HSE06 hybrid DFT predicts that the ZnGeAsP(110) surface [No. 9] (terminated by half a plane of As over Zn, from the bulk band edges) has an E_vac − E_VBM of 4.96 eV. HSE06 hybrid DFT gives AlB2PAs2 [No. 44] a theoretical largest Eg near the Fermi energy of 1.297 eV and a theoretical electronic gap between occupied and empty levels of 1.297 eV. r²SCAN+rVV10 gives CrSbSe3 [Pnma] an electric field gradient Vzz at Cr of -1.22 ×10²¹ V/m², a chromium electric field gradient (EFG) asymmetry parameter of 0.85, an abs(CQ) for Cr of 4.43 MHz, a highest ν_NQR(Cr) of 2.47 MHz, an electric field gradient Vzz at Sb of -18.2 ×10²¹ V/m² and an antimony electric field gradient (EFG) asymmetry parameter of 0.14. HSE06 hybrid DFT gives a Mg_Cu center in Cu2InGaS4 [No. 82] (direct coordinates 0 0.5 0.25, Wyckoff symbol 2c) a donor level (+1/0) above Ev of 1.65 eV and a donor level (+1/0) below Ec of 0.02 eV. r2SCAN meta-GGA gives Pb substituting for P (site 6 of 8) in BaP10 [Cmc21] (1 in 60) a unit-cell parameter a of 6.526 Å, a lattice parameter b of 12.93 Å, a c lattice constant of 12.10 Å, an avg. dopant–NN distance (3 neighbors) of 2.692 Å and a relative change in mean atomic volume of 1.037 %. PET-OMat-S (machine-learned potential) predicts that Hf2Al [No. 140] has a softest optical mode frequency at q = 0 (negative if unstable) of 65.86 cm-1. r2SCAN meta-GGA predicts that MnPt12In3 [P4/mmm] has a Mn 3d contribution to N(EF) in states per eV per Mn atom of 0.37, a Pt 5d contribution to N(EF) in states per eV per Pt atom of 0.93, an In 5s contribution to N(EF) in states per eV per In atom of 0.17 and an In 5p contribution to N(EF) in states per eV per In atom of 0.11. r²SCAN+U gives Ca2MnTiO6 [No. 14] an occupation n_3d per Mn atom of 4.8, a VBM-referenced center of mass of the occupied Mn 3d partial DOS of -3.68 eV, an occupation n_3d per Ti atom of 2.0, a VBM-referenced center of mass of the occupied Ti 3d partial DOS of -3.07 eV, an occupation n_2p per O atom of 5.1 and a VBM-referenced center of mass of the occupied O 2p partial DOS of -2.06 eV. r²SCAN+rVV10 predicts that C8H6Cl2O2 [No. 2] has a stiffness coefficient c44 of 10.8 GPa, a stiffness coefficient c55 of 6.7 GPa, a stiffness coefficient c66 of 4.2 GPa, a stiffness coefficient c14 of -0.3 GPa, a stiffness coefficient c15 of 0.8 GPa and a stiffness coefficient c16 of 0.7 GPa. r²SCAN+rVV10 predicts that cubic CdS (110) covered by orthorhombic CaZrO3 (001) has a work of separation per unit area of 1.21 J/m2, a minimum interfacial distance of 2.29 Å and an interface dipole of -1.04 eV. PET-OMat-S (machine-learned potential) predicts that Cl substituting for S (site 3 of 3) in Zn6S5Te [R3] (1 in 20) has a substitutional energy of 0.27 eV. r2SCAN meta-GGA predicts that Zr on Hf's site next to interstitial H in HfO2 [Pca21] has a transition level (+1/-1) above Ev of 3.20 eV.